PET-OMat-S (machine-learned potential) run on TiCoAl2 (Pmn21) finished: cell volume (Z = 2) = 112.5 Å³
r²SCAN run on Zn2SnGeO6 (R3, #146) finished: cell volume (hexagonal axes) = 312.2 Å³, number of formula units Z = 3
MACE-MPA-0+D3(BJ) (machine-learned potential) run on Cd4AsSe2I (Ama2, #40) finished: cell volume = 994.9 Å³, number of atoms in the cell = 32, volume per atom = 31.09 Å³
r²SCAN run on SnGe2Te3 (P4/mmm, #123) finished: cell volume (12 atoms) = 343.9 Å³
SevenNet-l3i5 (machine-learned potential) run on Ti2Ag3 (C2/m, #12) finished: cell volume (10 atoms) = 172.3 Å³, volume per atom = 17.23 Å³
PBE run on Ca2CdGe (Fmmm, #69) finished: cell volume = 825.4 Å³, number of formula units Z = 8
MS-PBEl run on W2Mo2Si7Ge (I4mm) finished: cell volume = 326.8 Å³, number of formula units Z = 2
r²SCAN run on PdPt6Cu5 (P2/m, #10) finished: cell volume (12 atoms) = 165.6 Å³
r²SCAN run on EuIr4B4 (P4_2/n, #86) finished: cell volume = 232.0 Å³, number of formula units Z = 2
MS-PBEl run on tantala (Ta2O5) (C2/m, #12) (remark: doubtful: a label or description may not fit the structure that was computed) finished: cell volume = 257.4 Å³, number of atoms in the cell = 14, volume per atom = 18.39 Å³
PET-OMat-S (machine-learned potential) run on copper cadmium tin selenide (Cu2CdSnSe4) (Fmm2, #42) finished: cell volume (Z = 4) = 810.6 Å³
r²SCAN run on Co6Al5Ge (Cmmm) (remark: doubtful) finished: cell volume (Z = 2) = 273.3 Å³
HSE06 run on RbKC2 (Pmmn) finished: cell volume = 211.7 Å³, number of formula units Z = 2
r²SCAN run on Ru2PtAl3 (P2/m) finished: cell volume (Z = 1) = 80.83 Å³, volume per atom = 13.47 Å³
r²SCAN run on ZnMnS2 (P-4m2, #115) finished: cell volume (12 atoms) = 244.8 Å³
PBEsol run on cubic PZO finished: cell volume = 71.11 Å³, number of formula units Z = 1, volume per atom = 14.22 Å³
r²SCAN run on cubic double perovskite barium bismuthate finished: cell volume = 668.0 Å³, number of atoms in the cell = 40
LDA run on RbMnBi (P4/nmm, #129) finished: cell volume = 176.5 Å³, number of atoms in the cell = 6
PBEsol run on La2NiAlO6 (P4/mmm) finished: cell volume (Z = 1) = 107.8 Å³, volume per atom = 10.78 Å³
PBE run on D022 titanium trialuminide finished: cell volume (Z = 2) = 127.4 Å³, volume per atom = 15.93 Å³
r²SCAN run on Ag2BeSiS4 (Pc) finished: cell volume = 307.7 Å³, number of formula units Z = 2
r²SCAN run on Sc2PS (R-3m, #166) finished: cell volume (hexagonal axes) = 219.6 Å³, number of formula units Z = 3, volume per atom = 18.30 Å³
MACE-MPA-0 (machine-learned potential) run on OsBi6O12 (R-3) finished: cell volume (hexagonal axes) = 878.7 Å³, number of formula units Z = 3
MS0 run on VWIrPt (Pmmm) finished: cell volume (4 atoms) = 56.54 Å³, volume per atom = 14.13 Å³